Calculated properties

compound, symmetry, functional, mean ε2 of the transitions between bands from 800 to 2500 nm, mean absorption of a small sphere in water from 700 to 1350 nm [μm² per μm³], mean absorption of a small sphere in water from 400 to 700 nm [μm² per μm³]
Ti4FeZn, P4/mmm, r²SCAN, 31.8, 3.9, 11.7